Crystal & Symmetry & Functional & Remark & Net magnetic moment [μB per formula unit] \\
\hline
Li3AgTe4 & Pnma & r²SCAN+rVV10 & - & 0.00 \\
Li$_2$MgTi$_3$O$_8$ & P6$_3$mc, no. 186 & r²SCAN & - & 0.00 \\
NaBaHfSbO$_6$ & P2$_1$/m, no. 11 & HSE & - & 0.00 \\
KAlSi$_3$O$_8$ & Cm, no. 8 & r²SCAN0 & - & 0.00 \\
Na$_2$SnBi & P4/mmm, no. 123 & r²SCAN+rVV10 & - & 0.00 \\
Sr3Fe2ScO8 & P4/mmm & r²SCAN & - & 0.00 \\
Th$_5$N$_4$H$_8$ & C2/m, no. 12 & r²SCAN & - & 0.00 \\
Ti5Te4 & I4/m & r²SCAN+rVV10 & - & 0.00 \\
ZrCrCN & P3m1 & GGA-PBEsol & another spin order may be lower & 1.62 \\
BiTeBr (bismuth tellurium bromide) & P2$_1$/m, no. 11 & r²SCAN+D4 & - & 0.00 \\
VFePd$_3$Ni$_3$ & P$\bar{4}$m2, no. 115 & vdW-DF-cx & another spin order may be lower & 5.26 \\
K$_2$Pd$_3$O$_4$ & R$\bar{3}$m, no. 166 & GGA-PBEsol & - & 0.00 \\
pyroxmangite (manganese(II) metasilicate) & - & r²SCAN+U & the magnetic order is undecided & 2.14 \\
Pd$_5$Cd$_2$Tl & I4/mmm, no. 139 & r²SCAN & - & 0.00 \\
RbK2Mn2F7 & I4/mmm & vdW-DF & not the ground state & 10.00 \\
CaV$_4$O$_{11}$ & Cmcm, no. 63 & r²SCAN & - & 0.00 \\
Fe3Nb3Si5Ge & Immm & GGA-PBE & - & 0.00 \\
RuAg & P4/mmm, no. 123 & PW91 & doubtful & 0.43 \\
LiSrBeSi & Cmcm, no. 63 & r²SCAN+rVV10 & - & 0.00 \\
SrAgF$_4$ & C2/m, no. 12 & r²SCAN & - & 0.00 \\
Cu4O(AsO4)2 & P-1 & r²SCAN+U & - & 0.00 \\
Sc$_4$CoRh$_2$Ga & R$\bar{3}$m, no. 166 & r²SCAN & - & 0.00 \\
rutile vanadium(IV) oxide & - & AM05 & - & 0.99 \\
NiFe & P4/nmm, no. 129 & GGA-PBEsol & - & 3.09 \\